Simulation summary

DFT (r2SCAN) predicts that KBePO4 [Pna21] (remark: signs depend on the cell's orientation) has a piezoelectric modulus d15 of 6.9 pC/N, a piezoelectric modulus d24 of 4.8 pC/N, a piezoelectric modulus d31 of 3.4 pC/N, a piezoelectric modulus d32 of 0.9 pC/N and a piezoelectric modulus d33 of -3.2 pC/N.
DFT (r2SCAN) gives SrGa2O4 [P21] (remark: signs depend on the cell's orientation) a piezoelectric modulus d34 of 3.9 pC/N and a piezoelectric modulus d36 of -2.5 pC/N.
r2SCAN+U and HSE06 gives WOF3 [P212121] (remark: signs depend on the cell's orientation) a piezoelectric modulus d14 of -2.4 pC/N, a piezoelectric modulus d25 of -2.7 pC/N and a piezoelectric modulus d36 of 1.6 pC/N.
r2SCAN and HSE06 predicts that MnSe [P63mc] (remark: signs depend on the cell's orientation) has a piezoelectric modulus d15 of -5.6 pC/N, a piezoelectric modulus d31 of -3.0 pC/N and a piezoelectric modulus d33 of 5.3 pC/N.